First-principles data

Formula  Symmetry  Method  Bulk modulus B [GPa]
Ge2 Pd4 Sc3 Si2  Immm, No. 71  r2SCAN  141
Mn1 Ti3  P4/mmm, No. 123  r2SCAN  132